Simulation summary

Task: estimate the DFT-r2SCAN result for Hf4 N3 (No. 166).
Answer: plasma energy ħω_p (r2SCAN) 4.25 eV, r2SCAN resistivity of a square wire of width 8 nm at 300 K 43.6 micro-ohm cm, phonon contribution to the resistivity at 77 K (Ziman formula, r2SCAN meta-GGA) 4.16 micro-ohm cm, r2SCAN Drude scattering time τ at 300 K 7.9 fs, temperature coefficient of resistivity (TCR) due to electron-phonon scattering at 300 K, calculated with r2SCAN 0.419 % per K and resistivity anisotropy ρ$_{max}$/ρ$_{min}$ (r2SCAN) 1.45

Q: What does DFT-r2SCAN give for Hg2 Mg5 Pr1 (No. 71)?
A: The plasma energy ħω_p (r2SCAN) is 5.09 eV, the r2SCAN resistivity of a square wire of width 8 nm at 300 K is 24.1 micro-ohm cm, the phonon contribution to the resistivity at 77 K (Ziman formula, r2SCAN meta-GGA) is 3.14 micro-ohm cm, the r2SCAN Drude scattering time τ at 300 K is 12.3 fs, the temperature coefficient of resistivity (TCR) due to electron-phonon scattering at 300 K, calculated with r2SCAN is 0.348 % per K and the resistivity anisotropy ρ$_{max}$/ρ$_{min}$ is 1.52.